DFT results

| Formula | Space group | System | Functional | Remark | Result |
|---|---|---|---|---|---|
| cubic Ba$_{2}$AlNbO$_{6}$ | Fm-3m, #225 | potassium substituting for barium | r²SCAN with HSE06 band edges | - | PL FWHM (300 K, electron capture, initial charge 0) 0.60 eV |
| Sr2CoTaO6 | Fm-3m, #225 | Ta-on-Co antisite | r²SCAN with HSE06 band edges | further charges may be stable | spectral width of the emission at T = 300 K (h⁺ capture, initial q = +1) 0.59 eV |
| rutile SnO$_{2}$ | P4$_{2}$/mnm, #136 | nitrogen substituting for oxygen | r²SCAN with HSE06 band edges | further charges may be stable | spectral width of the emission at T = 300 K (h⁺ capture, initial q = -1) 0.59 eV |
| kesterite Cu2ZnSnSe4 | I-4 | Sn on Zn's site | r²SCAN with HSE06 band edges | further charges may be stable | spectral width of the emission at T = 300 K (h⁺ capture, initial q = +1) 0.25 eV |
| NdGa3(BO3)4 | R32 | N on O's site, site 9e at 0.59 0 0.5 | r²SCAN with HSE06 band edges | further charges may be stable | PL FWHM (300 K, electron capture, initial charge 0) 0.83 eV |
| HoTaO4 | C2/c | Ho on Ta's site | r²SCAN with HSE06 band edges | further charges may be stable | PL FWHM (300 K, electron capture, initial charge -1) 0.63 eV |
| Na2PdO2 | Immm | F on O's site | r²SCAN with HSE06 band edges | - | PL FWHM (300 K, electron capture, initial charge +1) 0.46 eV |
| monoclinic CaBi$_{2}$O$_{4}$ | C2/m, #12 | bismuth self-interstitial | r²SCAN with HSE06 band edges | further charges may be stable | spectral width of the emission at T = 300 K (h⁺ capture, initial q = -1) 0.45 eV |
| zircon (ZrSiO$_{4}$) | - | zirconium vacancy | r²SCAN with HSE06 band edges | - | PL FWHM (300 K, electron capture, initial charge -3) 0.81 eV |
| trigonal SiC | P3m1, #156 | silicon vacancy, 1b site (1/3, 2/3, 0.2) | r²SCAN with HSE06 band edges | - | spectral width of the emission at T = 300 K (h⁺ capture, initial q = +1) 0.40 eV |
| Mg2CdTe3 | Cc | Te on Cd's site | r²SCAN+rVV10 with HSE06 band edges | - | spectral width of the emission at T = 300 K (h⁺ capture, initial q = -1) 0.50 eV |
| orthorhombic Li$_{2}$MgBr$_{4}$ | Cmmm, #65 | selenium substituting for bromine, on the 4j site with fractional coordinates 0, 0.26, 0.5 | r²SCAN with HSE06 band edges | - | PL FWHM (300 K, electron capture, initial charge 0) 0.62 eV |
| okayamalite (Ca$_{2}$SiB$_{2}$O$_{7}$) | - | antisite boron on the silicon sublattice | r²SCAN with HSE06 band edges | further charges may be stable | PL FWHM (300 K, electron capture, initial charge 0) 0.94 eV |
| MgSiO$_{3}$ perovskite | - | oxygen vacancy, Wyckoff 8d, x = 0.2, y = 0.55, z = 0.7 | r²SCAN with HSE06 band edges | - | spectral width of the emission at T = 300 K (h⁺ capture, initial q = +1) 0.91 eV |
| tetragonal HfSiO$_{4}$ | I4$_{1}$/amd, #141 | titanium substituting for silicon | DD-RSH-CAM | further charges may be stable | spectral width of the emission at T = 300 K (h⁺ capture, initial q = -1) 0.85 eV |
| Sr2In2O5 | C2/m | Sr on In's site | r²SCAN with HSE06 band edges | further charges may be stable | PL FWHM (300 K, electron capture, initial charge 0) 0.64 eV |
| wollastonite-2M (CaSiO$_{3}$) | - | oxygen vacancy, Wyck. 4e, frac. coords [0.24, 0.63, 0.01] | r²SCAN with HSE06 band edges | - | spectral width of the emission at T = 300 K (h⁺ capture, initial q = -1) 0.68 eV |
| rhombohedral perovskite BiAlO$_{3}$ | - | oxygen self-interstitial | r²SCAN with HSE06 band edges | further charges may be stable | spectral width of the emission at T = 300 K (h⁺ capture, initial q = -2) 0.67 eV |
| monoclinic ZrF$_{4}$ | P2$_{1}$/c, #14 | lithium interstitial | r²SCAN with HSE06 band edges | further charges may be stable | spectral width of the emission at T = 300 K (h⁺ capture, initial q = 0) 0.77 eV |
| tetragonal AgCd$_{2}$GaS$_{4}$ | I-42m, #121 | gallium vacancy | r²SCAN with HSE06 band edges | further charges may be stable | PL FWHM (300 K, electron capture, initial charge 0) 0.25 eV |
| cubic Y$_{2}$O$_{3}$ | Ia-3, #206 | potassium substituting for yttrium, 8a site at (0, 0, 0) | r²SCAN with HSE06 band edges | further charges may be stable | PL FWHM (300 K, electron capture, initial charge -1) 0.65 eV |
| α-Si3N4 | P31c | interstitial Cr | hybrid DFT (HSE06) | further charges may be stable | PL FWHM (300 K, electron capture, initial charge +2) 0.68 eV |